Computed values

PBE run on SnZn2O3 in Cm finished: unit-cell volume = 350.4 Å³, number of formula units Z = 4
PBE+D3 run on Ba2PSbO6 in Fm-3m finished: conventional cell volume (Z = 4) = 547.4 Å³
HSE06 run on Hf5C4O in R-3m finished: cell volume (hexagonal axes) = 372.2 Å³, number of atoms in the cell = 30
r2SCAN run on tetragonal tin monophosphide finished: unit cell volume (4 atoms) = 89.60 Å³
AM05 run on HfTiWSi6 in P2 finished: unit-cell volume (Z = 1) = 127.0 Å³
GAM run on MgPb3S4 in C2/m finished: unit cell volume = 421.8 Å³, number of atoms in the cell = 16
r2SCAN run on Hf2Pd3 in P4/mmm finished: volume of the conventional unit cell = 270.6 Å³, number of atoms in the cell = 15, volume per atom = 18.04 Å³
PBEsol run on VWN2 in P3m1 finished: unit cell volume (Z = 1) = 44.36 Å³
LDA run on Mg7Zr3As4Se6 in R-3m finished: cell volume V (hexagonal axes, 60 atoms) = 1173 Å³
rSCAN run on Ca2AuO2Cl in R-3m finished: volume of the conventional unit cell (hexagonal axes, 18 atoms) = 339.3 Å³
PBEsol run on TiNb3Mo2C3 in P3m1 finished: volume of the conventional unit cell (9 atoms) = 117.5 Å³, volume per atom = 13.06 Å³
MS1 run on La2GaAl2Ge in P-6m2 finished: unit-cell volume = 143.1 Å³, number of atoms in the cell = 6
PET-OMAD-S (machine-learned potential) run on BaAg2PtSi in I4mm finished: unit cell volume = 211.9 Å³, number of atoms in the cell = 10
r²SCAN+rVV10 run on Rb2HgTe2 in C2/m finished: unit cell volume (10 atoms) = 449.4 Å³, volume per atom = 44.94 Å³
r2SCAN run on AgAuRe2O8 in I-4 finished: volume of the unit cell (Z = 2) = 335.5 Å³
r²SCAN+U run on double perovskite Mn2FeSbO6 finished: cell volume = 216.6 Å³, number of atoms in the cell = 20